r2SCAN with the coupling to phonons run on AlB2-type MgB2 [P6/mmm], spin-orbit: if heavy finished: linear specific heat coefficient γ_el (r2SCAN, incl. any SOC correction) = 2.56 mJ/(mol K²) [experiment: Sommerfeld coefficient 2.601 mJ/(mol K²) (specific heat)]
r2SCAN with the coupling to phonons run on Mo2C [P-31m] finished: linear specific heat coefficient γ_el (r2SCAN, incl. any SOC correction) = 9.14 mJ/(mol K²) [experiment: MoC0.5 (α-Mo2C, orthorhombic, Pbcn): Sommerfeld coefficient 3.41 mJ/(mol K²) (carbon ordered, low-temperature heat capacity)]
r2SCAN with the coupling to phonons run on niobium(II) oxide [No. 221] finished: linear specific heat coefficient γ_el (r2SCAN, incl. any SOC correction) = 2.47 mJ/(mol K²) [experiment: Sommerfeld coefficient 2.48 mJ/(mol K²) (ordered defect NaCl)]
r2SCAN with the coupling to phonons run on α-Ti [P63/mmc] finished: linear specific heat coefficient γ_el (r2SCAN, incl. any SOC correction) = 2.86 mJ/(mol K²) [experiment: Sommerfeld coefficient 3.4 mJ/(mol K²) (low-temperature calorimetry)]